DFT results

HSEsol predicts that Al32Si16Te15Se (space group P-4) has a magnetization M of 0.0 μ_B/atom.
DFT (r2SCAN) predicts that SrLa2YFe (space group P4/mmm) has a Bader volume averaged over Sr sites of 28.1 Å3, a Bader volume averaged over La sites of 37.5 Å3, a Bader volume averaged over Y sites of 37.2 Å3 and a Bader volume averaged over Fe sites of 36.0 Å3.